Simulation summary

Formula & Space group & System & Theory & Result \\
\hline
CuMgSe₂O₆ & No. 12 & at T = 300 K & DFT-r2SCAN & median heat-carrier speed in the most thermally conductive direction 2.6 km s⁻¹; τ_median of heat carriers along the axis of largest κ 11 ps \\
CsYHgBr6 & P312 & at 3 GPa & DFT-r2SCAN & volume per atom 34.4 A^3/atom \\